Simulation summary

TiS3 (No. 11) by DFT (r2SCAN) => phonon-induced slope of E_g(T) at 300 K without thermal expansion -0.06 meV/K, explicit (electron-phonon) part of the zero-point shift of E_g -36 meV, electron-phonon renormalization of the band gap at 300 K (fixed lattice) -44 meV
YCuOSe (No. 129) by DFT (r2SCAN) => temperature coefficient of the band gap at 300 K -0.39 meV/K, band gap ZPR -146 meV, E_g(300 K) − E_g(static lattice) -212 meV, thermal shift of the energy gap on going from 0 to 300 K -66 meV, average high-frequency dielectric constant ε_∞ 7.00
hexagonal CdSe by DFT (r2SCAN) => thermal expansion contribution to the band gap temperature coefficient at 300 K -0.04 meV/K, implicit (lattice dilation) part of the zero-point bandgap correction -8 meV, lattice-expansion term of the band-gap renormalisation at 300 K -14 meV
ScAl3N4 (Cm) by DFT (r2SCAN) => phonon-induced slope of E_g(T) at 300 K without thermal expansion -0.70 meV/K, explicit (electron-phonon) part of the zero-point shift of E_g -456 meV, electron-phonon renormalization of the band gap at 300 K (fixed lattice) -570 meV